Calculated properties

Compound; Symmetry; Functional; Remark; Magnetic moment [μB/formula unit]
intermetallic Mo2Ag2NiAl3; P4mm; PBEsol+SOC; another spin order may be lower; 1.12
niobium ruthenium platinum silicide (NbRuPt4Si); P4/mmm; r²SCAN; -; 0.6
cubic CaTiO3; Pm-3m; r²SCAN; -; 0.00
zinc molybdenum oxide (ZnMo2O4); Fd-3m; r2SCAN+U; -; 0.00
Yb2SiO4(CO3); P-1; r²SCAN; -; 0.00
Na4O(SO4); P21; r2SCAN+rVV10; -; 0.00
HfTaTiRuO8; P-1; r²SCAN; another spin order may be lower; 1.00
intermetallic Zr3Fe2Ir; P4/mmm; LDA; -; 0.95
cobalt fluoride (CoF3); C2/c; r2SCAN+U; -; 0.00
vanadium oxide (V6O13); C2/m; PBE+U; -; 4.00
barium samarium magnesium nitride (Ba2SmMgN3); P21; r2SCAN+rVV10; 4f moments left out; 0.00
NaCu15Ga16Te16S16; P1; r2SCANh; -; 0.00
Gd(OH)3; Cmcm; r2SCAN+rVV10; -; 0.00
Cs2AgP; Cmcm; HSE06; -; 0.00
lanthanum manganese copper phosphide (LaMnCuP2); I-4m2; r²SCAN; -; 0.00
lanthanum tin telluride (La2SnTe3); P21/m; r2SCAN+rVV10; -; 0.00